IrIn2 in I4/mcm by r²SCAN → elastic constant (C11) 145 GPa, elastic constant (C12) 97.4 GPa, elastic constant (C13) 46.1 GPa, elastic constant (C33) 160 GPa, elastic constant (C44) 44.2 GPa, elastic constant (C66) 49.7 GPa
La9In4 in I4/m by r²SCAN → elastic constant (C11) 52.1 GPa, elastic constant (C12) 41.5 GPa, elastic constant (C13) 27.0 GPa, elastic constant (C33) 43.8 GPa, elastic constant (C44) 20.5 GPa, elastic constant (C66) 22.3 GPa
C30H22Cl4CuN8O4 in P-1 by r2SCAN+rVV10 → elastic constant (C11) 20.5 GPa, elastic constant (C12) 16.1 GPa, elastic constant (C13) 6.9 GPa, elastic constant (C22) 39.3 GPa, elastic constant (C23) 5.0 GPa, elastic constant (C33) 29.9 GPa
MgGa2O4 in Cm by r²SCAN → elastic constant (C46) -31.2 GPa
CaCuF6 in C2/m by r²SCAN (remark: elastically unstable) → elastic constant (C46) -22.6 GPa
La2MgFeO6 in C2/m by r2SCAN+U → elastic constant (C46) -11.1 GPa
TiRhAs in F-43m by r²SCAN → elastic constant (C11) 229 GPa, elastic constant (C12) 142 GPa, elastic constant (C44) 76.9 GPa
CaPuO2I in P2_1/m by r²SCAN → elastic constant (C11) 61.7 GPa, elastic constant (C12) 25.5 GPa, elastic constant (C13) 26.3 GPa, elastic constant (C22) 97.5 GPa, elastic constant (C23) 31.6 GPa, elastic constant (C33) 80.2 GPa
Zr2AgAl in P4/mmm by r²SCAN → elastic constant (C11) 127 GPa, elastic constant (C12) 99.5 GPa, elastic constant (C13) 94.3 GPa, elastic constant (C33) 154 GPa, elastic constant (C44) 76.5 GPa, elastic constant (C66) 43.5 GPa
CrB in Cmcm by r²SCAN → elastic constant (C44) 239 GPa, elastic constant (C55) 290 GPa, elastic constant (C66) 238 GPa
C6H3Li2N3O7 in P2_1 by r2SCAN+rVV10 → elastic constant (C11) 35.2 GPa, elastic constant (C12) 11.6 GPa, elastic constant (C13) 23.2 GPa, elastic constant (C22) 31.7 GPa, elastic constant (C23) 9.5 GPa, elastic constant (C33) 29.6 GPa
Ba2AuAs2 in C2/m by r2SCAN+rVV10 → elastic constant (C44) 32.3 GPa, elastic constant (C55) 34.9 GPa, elastic constant (C66) 20.0 GPa, elastic constant (C15) -9.2 GPa, elastic constant (C25) -1.2 GPa, elastic constant (C35) 0.0 GPa
Fe3CoGa in Cm by r²SCAN → elastic constant (C46) 38.7 GPa
Rb2Cu2Si8O19 in P2_1/m by r²SCAN → elastic constant (C44) 12.9 GPa, elastic constant (C55) 41.0 GPa, elastic constant (C66) 36.8 GPa, elastic constant (C15) -18.1 GPa, elastic constant (C25) 2.8 GPa, elastic constant (C35) -15.3 GPa
CaLaAl3O7 in P2_1 by r²SCAN → elastic constant (C46) 3.5 GPa
La2Ir4GaSb3 in P-4m2 by r²SCAN → elastic constant (C11) 205 GPa, elastic constant (C12) 96.5 GPa, elastic constant (C13) 126 GPa, elastic constant (C33) 219 GPa, elastic constant (C44) 55.0 GPa, elastic constant (C66) 44.8 GPa
Cu2SiSe3 in Cc by r²SCAN → elastic constant (C11) 124 GPa, elastic constant (C12) 49.0 GPa, elastic constant (C13) 42.2 GPa, elastic constant (C22) 128 GPa, elastic constant (C23) 45.0 GPa, elastic constant (C33) 124 GPa
Sc4MgPd2Ag in R-3m by r²SCAN → elastic constant (C11) 131 GPa, elastic constant (C12) 76.2 GPa, elastic constant (C13) 70.6 GPa, elastic constant (C33) 125 GPa, elastic constant (C44) 24.7 GPa, elastic constant (C14) -1.9 GPa
Sn2O(C4O4)·H2O in C2/m by r2SCAN+rVV10 → elastic constant (C46) -0.6 GPa
Sc4SnAsTe2 in P2/m by r²SCAN → elastic constant (C44) 54.9 GPa, elastic constant (C55) 53.9 GPa, elastic constant (C66) 45.0 GPa, elastic constant (C15) -15.8 GPa, elastic constant (C25) 15.8 GPa, elastic constant (C35) 0.1 GPa
GaO in Imm2 by r²SCAN → elastic constant (C11) 214 GPa, elastic constant (C12) 24.4 GPa, elastic constant (C13) 67.1 GPa, elastic constant (C22) 113 GPa, elastic constant (C23) 44.4 GPa, elastic constant (C33) 118 GPa
Ti5Co4Al in P4/mmm by r²SCAN → elastic constant (C11) 250 GPa, elastic constant (C12) 89.3 GPa, elastic constant (C13) 112 GPa, elastic constant (C33) 221 GPa, elastic constant (C44) 93.3 GPa, elastic constant (C66) 93.5 GPa
VCrAs2 in Pmc2_1 by r²SCAN → elastic constant (C11) 167 GPa, elastic constant (C12) 47.7 GPa, elastic constant (C13) 59.5 GPa, elastic constant (C22) 173 GPa, elastic constant (C23) 64.0 GPa, elastic constant (C33) 173 GPa
RbAuSe in Cmcm by r2SCAN+rVV10 → elastic constant (C44) 14.6 GPa, elastic constant (C55) 4.0 GPa, elastic constant (C66) 2.2 GPa